Simulation summary

compound & space group & method & Re(ε) at 633 nm & ε″(633 nm) \\
\hline
GaAu$_{4}$MgSc$_{2}$ & R-3m & r²SCAN & -8.4 & 11 \\
AlThLiSi$_{2}$ & I-4m2 & r²SCAN & -8.9 & 23 \\
Pd$_{7}$Mg$_{3}$Si$_{4}$ & C2/m & r²SCAN & -6.4 & 19 \\
AlCu$_{2}$Mg$_{3}$ & Fd-3m & r²SCAN & -29 & 27 \\
NiPS & Pmn2$_{1}$ & r²SCAN & 7.5 & 9.8 \\
InAu$_{2}$Mg & Pm & r²SCAN & -15 & 19 \\
YNi2Cu4 & I4/mmm & r²SCAN & -5.1 & 17 \\
Sn$_{2}$Pd$_{4}$MgCa & R-3m & r²SCAN & -5.9 & 9.1 \\
La3CuAu2In3 & P-62m & r²SCAN & -4.8 & 21 \\
GaZnSrBa & F-43m & r²SCAN & -7.2 & 17 \\
Zn$_{2}$Ni$_{2}$Sr & I4/mmm & r²SCAN & -7.4 & 22 \\
Ba$_{3}$Si$_{2}$N$_{4}$ & Imma & r²SCAN & 3.1 & 1.5 \\